{"formula": "Fe2Co5", "sg": "R-3m", "xc": "r2SCAN", "unit cell volume (hexagonal axes) [Å³]": 234.2, "number of formula units Z": 3, "volume per atom [Å³]": 11.15}
{"formula": "copper thiochromite", "sg": "P2/m, No. 10", "xc": "SevenNet-0 (machine-learned potential)", "unit cell volume [Å³]": 118.4, "number of atoms in the cell": 7, "volume per atom [Å³]": 16.91}
{"formula": "Sr4CaO5", "sg": "C2/m, No. 12", "xc": "HSE06", "volume of the unit cell [Å³]": 329.2, "number of formula units Z": 2}
{"formula": "2H-SiGe", "xc": "PBEsol", "unit cell volume [Å³]": 85.68, "number of formula units Z": 2}
{"formula": "CaPt2", "sg": "P6_3/mmc, No. 194", "xc": "r2SCAN", "cell volume V [Å³]": 224.9, "number of atoms in the cell": 12}
{"formula": "K2FeF6", "sg": "C2/m, No. 12", "xc": "r2SCAN", "volume of the conventional unit cell [Å³]": 252.2, "number of atoms in the cell": 18, "volume per atom [Å³]": 14.01}
{"formula": "FePtAl2", "sg": "P4/mmm, No. 123", "xc": "MACE-MPA-0 (machine-learned potential)", "unit cell volume (Z = 1) [Å³]": 51.70, "volume per atom [Å³]": 12.92}
{"formula": "HgAs2", "sg": "Fmmm, No. 69", "xc": "PET-MAD-S 1.6 (machine-learned potential)", "cell volume (Z = 4) [Å³]": 289.5}
{"formula": "LaRe3B2", "sg": "P6/mmm, No. 191", "xc": "r2SCAN", "unit cell volume [Å³]": 86.04, "number of atoms in the cell": 6}
{"formula": "CdCu6In", "sg": "P-6m2, No. 187", "xc": "PBEsol", "volume of the unit cell [Å³]": 107.5, "number of atoms in the cell": 8}
{"formula": "Mg3Si2", "sg": "P4_32_12, No. 96", "xc": "r2SCAN", "unit cell volume (20 atoms) [Å³]": 374.7}
{"formula": "SrZn2F6", "sg": "P-31m", "xc": "CAM-B3LYP", "volume of the conventional unit cell (Z = 1) [Å³]": 129.1}